Simulation summary

crystal; symmetry; case; method; cubic forces at classical thermal displacements percent of harmonic; four phonon percent of heat carrying phonons scattering; tunnelling percent of conductivity
LiSiBO₄; #82; at a temperature of 600 K; DFT-r2SCAN; 17; 12; 5